| Compound | Space group | Functional | Result |
|---|---|---|---|
| Tl₂Hg₃Se₄ | C2/c | r²SCAN+rVV10 | cell volume V (36 atoms) 1006 Å³ |
| SnGe₂SeTe₂ | Imm2 | MACE-MPA-0 (machine-learned potential) | unit cell volume (Z = 2) 341.6 Å³ |